Calculated properties

| Compound | Symmetry | Case | Method | Remark | Result |
|---|---|---|---|---|---|
| Sr$_2$ScGaO$_5$ | Ima2 | Sr on the Sc site (Sr$_{\mathrm{Sc}}$) | HSE06 | further charges may be stable | (+1/0) defect level above the top of the valence band 0.09 eV; (+1/0) defect level below the bottom of the conduction band 4.41 eV; (0/-1) defect level above the top of the valence band 0.72 eV; (0/-1) defect level below the bottom of the conduction band 3.78 eV |
| Ba$_3$AlF$_9$ | Pnma | S substituting for F (S$_{\mathrm{F}}$), multiplicity 4, Wyckoff letter c, fractional position 0.36, 0.25, 0.65 | r²SCAN with HSE06 band edges | further charges may be stable | (+3/+1) defect level above the top of the valence band 2.79 eV; (+3/+1) defect level below the bottom of the conduction band 6.16 eV; (+1/0) defect level above the top of the valence band 3.23 eV; (+1/0) defect level below the bottom of the conduction band 5.72 eV; (0/-1) defect level above the top of the valence band 4.17 eV; (0/-1) defect level below the bottom of the conduction band 4.78 eV |
| amorphous TeO2 | - | Hf on Te's site, mean over sites | HSE06 | this method failed its lab check; a learned potential made the glass; the carrier often lies away from the defect | (+1/0) defect level above the top of the valence band 0.69 eV; (+1/0) defect level below the bottom of the conduction band 3.24 eV; (0/-1) defect level above the top of the valence band 2.77 eV; (0/-1) defect level below the bottom of the conduction band 1.15 eV |
| Ag$_2$MgSnS$_4$ | P$\bar{4}$2m | Al substituting for Sn (Al$_{\mathrm{Sn}}$) | r²SCAN with HSE06 band edges | - | (0/-1) defect level above the top of the valence band 0.08 eV; (0/-1) defect level below the bottom of the conduction band 1.51 eV |
| La4N2Se3 | C2/c | Dy on La's site, site 8f at 0.16 0.42 0.57 | r²SCAN+rVV10 with HSE06 band edges | further charges may be stable; 4f levels left out | (+4/0) defect level above the top of the valence band 0.46 eV; (+4/0) defect level below the bottom of the conduction band 1.93 eV |
| delafossite LaCuO2 | R-3m | interstitial Cu | DD-RSH-CAM | further charges may be stable | (+1/0) defect level above the top of the valence band 3.21 eV; (+1/0) defect level below the bottom of the conduction band 1.56 eV; (0/-1) defect level above the top of the valence band 3.87 eV; (0/-1) defect level below the bottom of the conduction band 0.90 eV |
| Hg$_3$Se$_2$Cl$_2$ | I2$_1$3 | N substituting for Se (N$_{\mathrm{Se}}$) | DD-RSH-CAM | - | (+3/+2) defect level above the top of the valence band 0.37 eV; (+3/+2) defect level below the bottom of the conduction band 3.17 eV; (0/-1) defect level above the top of the valence band 2.42 eV; (0/-1) defect level below the bottom of the conduction band 1.12 eV |
| cerussite (PbCO3) | Pnma | F on O's site, site 8d at 0.09 0.04 0.82 | r²SCAN with HSE06 band edges | - | (+1/-1) defect level above the top of the valence band 3.17 eV; (+1/-1) defect level below the bottom of the conduction band 1.46 eV |
| Y4C7 | P21/c | Al on C's site, site 2a at 0 0 0 | HSE06 | - | (+3/+2) defect level above the top of the valence band 0.30 eV; (+3/+2) defect level below the bottom of the conduction band 0.02 eV; (+2/+1) defect level above the top of the valence band 0.32 eV; (+2/+1) defect level below the bottom of the conduction band 0.00 eV; (+1/0) defect level above the top of the valence band 0.32 eV; (+1/0) defect level below the bottom of the conduction band 0.00 eV |
| cubic Ba$_2$YTaO$_6$ | - | Ba on the Y site (Ba$_{\mathrm{Y}}$) | r²SCAN with HSE06 band edges | further charges may be stable; The perfect crystal gains by a distortion that a defect or a carrier set off in another calculation, so it is probably unstable at 0 K, and these numbers are for the undistorted form | (0/-1) defect level above the top of the valence band 1.11 eV; (0/-1) defect level below the bottom of the conduction band 3.85 eV |
| YBiO3 | Pnma | Fe on Y's site | HSE06 | - | (+2/0) defect level above the top of the valence band 0.14 eV; (+2/0) defect level below the bottom of the conduction band 3.80 eV; (0/-1) defect level above the top of the valence band 1.69 eV; (0/-1) defect level below the bottom of the conduction band 2.25 eV |
| GaAs | - | Ga on the As site (Ga$_{\mathrm{As}}$) | r²SCAN | - | (+1/0) defect level above the top of the valence band 0.00 eV; (0/-1) defect level above the top of the valence band 0.26 eV; (-1/-2) defect level above the top of the valence band 0.53 eV |
| Ca2Ge7O16 | P-4b2 | Ge vacancy, site 2d at 0 0.5 0.5 | r²SCAN with HSE06 band edges | further charges may be stable | (-2/-4) defect level above the top of the valence band 3.89 eV; (-2/-4) defect level below the bottom of the conduction band 1.17 eV |
| YOF | P2$_1$/c | H at an interstitial site (H$_{\mathrm{i}}$) | HSE06 | - | (+1/-1) defect level above the top of the valence band 3.93 eV; (+1/-1) defect level below the bottom of the conduction band 2.73 eV |
| BiSbTe$_3$ | P2/m | Cr substituting for Bi (Cr$_{\mathrm{Bi}}$) | HSE06 | - | (0/-1) defect level above the top of the valence band 0.35 eV; (0/-1) defect level below the bottom of the conduction band 0.29 eV |
| Ba$_3$ThSe$_5$S$_2$ | Imm2 | As substituting for S (As$_{\mathrm{S}}$) | HSE06 | - | (+1/0) defect level above the top of the valence band 1.05 eV; (+1/0) defect level below the bottom of the conduction band 1.43 eV; (0/-1) defect level above the top of the valence band 1.22 eV; (0/-1) defect level below the bottom of the conduction band 1.26 eV |
| Cu<sub>6</sub>TaNbSe<sub>8</sub> | F-43m | Pr-on-Cu substitution | HSE06 | further charges may be stable; 4f levels left out | (+2/+1) defect level above the top of the valence band 0.60 eV; (+2/+1) defect level below the bottom of the conduction band 1.70 eV; (+1/0) defect level above the top of the valence band 1.61 eV; (+1/0) defect level below the bottom of the conduction band 0.69 eV |
| ordered Ba$_{0.75}$Sr$_{0.25}$O | Cmmm | H at an interstitial site (H$_{\mathrm{i}}$) | HSE06 | - | (+1/-1) defect level above the top of the valence band 2.75 eV; (+1/-1) defect level below the bottom of the conduction band 0.65 eV |
| ordered In$_{0.75}$Al$_{0.25}$As | P$\bar{4}$3m | Si substituting for Al (Si$_{\mathrm{Al}}$) | HSE06 | further charges may be stable | (+1/0) defect level above the top of the valence band 1.03 eV; (+1/0) defect level below the bottom of the conduction band 0.00 eV |
| beta-NaFeO2-type MgSiN$_2$ | - | Mg on the Si site (Mg$_{\mathrm{Si}}$) | HSE06 | - | (-1/-2) defect level above the top of the valence band 1.68 eV; (-1/-2) defect level below the bottom of the conduction band 3.85 eV |
| Ba$_2$MgSi$_2$O$_7$ | C2/c | Ba on the Mg site (Ba$_{\mathrm{Mg}}$) | DD-RSH-CAM | - | (+1/0) defect level above the top of the valence band 1.84 eV; (+1/0) defect level below the bottom of the conduction band 6.62 eV; (0/-1) defect level above the top of the valence band 8.08 eV; (0/-1) defect level below the bottom of the conduction band 0.38 eV |
| monoclinic HfO$_2$ | P2$_1$/c | Mg substituting for Hf next to Y substituting for Hf (Mg$_{\mathrm{Hf}}$–Y$_{\mathrm{Hf}}$) | PBE0 | the host may rearrange around Mg_Hf–Y_Hf(+1) | (+1/0) defect level above the top of the valence band 1.06 eV |
| MgZnSn$_2$As$_4$ | I$\bar{4}$ | H at an interstitial site (H$_{\mathrm{i}}$) | r²SCAN+rVV10 with HSE06 band edges | further charges may be stable | (+1/-1) defect level above the top of the valence band 0.91 eV; (+1/-1) defect level below the bottom of the conduction band 0.06 eV |
| SrHfO3 | Pnma | Ce on Sr's site | HSE06 | further charges may be stable | (+2/+1) defect level above the top of the valence band 1.78 eV; (+2/+1) defect level below the bottom of the conduction band 4.08 eV; (+1/0) defect level above the top of the valence band 5.82 eV; (+1/0) defect level below the bottom of the conduction band 0.04 eV |